DFT results

Sr2Sc2O5 (space group C2/m) by LDA → average electron effective mass 0.91 mₑ
rhombohedral PrRbS$_{2}$ (space group R$\bar{3}$m, no. 166), CB electrons by r2SCAN with spin–orbit coupling → S at carrier concentration 1e+18 cm⁻³ and T = 900 K -682 μV/K, S at carrier concentration 1e+19 cm⁻³ and T = 900 K -484 μV/K, S at carrier concentration 1e+20 cm⁻³ and T = 900 K -289 μV/K, S at carrier concentration 1e+21 cm⁻³ and T = 900 K -119 μV/K
hexagonal NiMn$_{3}$Sc$_{2}$ (space group P6$_{3}$/mmc, no. 194) by r2SCAN with spin–orbit coupling → spin magnetisation 0.33 T
(110) cubic NiPS surface (space group P2$_{1}$3, no. 198), S-terminated, with Ni$_{2}$PS beneath by r²SCAN → vertical relaxation of surface sulfur (negative towards the centre of the slab) 0.06 Å
cubic Rh$_{3}$Th (space group Pm$\bar{3}$m, no. 221) by r²SCAN → mean ε2 over 800–2500 nm (interband only, no Drude term) 37
AgBSe2 (space group I-42d) by r2SCAN with spin–orbit coupling → SOC-induced valence-band spin splitting 55 meV, valence-band spin-splitting constant 0.61 eV Å, magnitude of the conduction-band spin splitting 0.00 meV
MgCoGe2O6 (space group P-1), at 300 K by r2SCAN+U → phonon frequency below which 50% of the heat is carried 71 cm^-1, phonon frequency below which 90% of the heat is carried 179 cm^-1
rhombohedral InNbO$_{2}$ (space group R$\bar{3}$m, no. 166) by vdW-DF-C09 → wavenumber of the lowest-lying optical phonon at the Brillouin zone centre (negative if imaginary) 34.59 cm^-1